Formula	Space group	Theory	Result
NbMo2CN2	P-6m2	DFT (r2SCAN)	electronic density of states near the Fermi level (within about 0.2 eV) 0.283 states/eV per atom; shear modulus (VRH average) 241.2 GPa; isotropic Young's modulus in the Voigt–Reuss–Hill (VRH) scheme 590.6 GPa; elastic constant C11 662.3 GPa; elastic constant C12 185.3 GPa; elastic constant C13 174.0 GPa
Lu4Ta2O11	Cm	DD-r2SCANH with spin-orbit coupling	DD-r2SCANH minimum direct gap minus fundamental gap 0.07 eV
NH4FeS2	C2/m	r2SCAN+rVV10	magnetization M 0.00 μB/atom
AlSb:Zn ([Zn] = 10^20.62 cm⁻³, growth temperature 700 °C, anion share 0.75)	-	VASP (PBEsol with hybrid band edges)	log10 of the hole concentration in cm⁻³ 19.85; dopant supersaturation 0.168 eV
LaBi2O4I	P4/mmm	hybrid DFT (HSE06)	computed band-gap energy 1.99 eV
ScInS3	R-3	hybrid DFT (HSE06)	computed direct gap Eg^dir 2.81 eV
Sb2POF	P4/nmm	DFT (LDA)	computed band-gap energy 0.00 eV
CsReBr2Cl2	C2/c	r2SCAN+rVV10	computed direct gap Eg^dir 2.13 eV